La$_{2}$CuPuS$_{5}$ in Cmc2$_{1}$, no. 36 was studied in r²SCAN, where its site-resolved magnetic moment (Pu) equals 4.68 Bohr magnetons.